r2SCAN+rVV10 run on monoclinic Ag3AuCl8 [C2/m] finished: E_hull = 15 meV atom⁻¹, cohesive energy = 2.54 eV/atom, D(EF) = 0.38 per eV per atom, γ_band = 10.7 mJ/(mol K²), volumetric mass density = 4.59 g/cm^3, spin-orbit-corrected formation energy per atom = -0.564 eV/atom
PET-MAD, harmonic, on a structure that the potential relaxed and DFT didn't run on orthorhombic PdHf2O6 [Pnma] finished: upper edge divided by lower edge of the lowest-frequency gap in the phonon spectrum computed with a machine-learning force field (1 without a gap) = 1, MLIP zero-point energy E_ZPE = 71.6 meV atom⁻¹, vibrational entropy at 298 K from a machine-learning potential = 156.6 J/(mol K)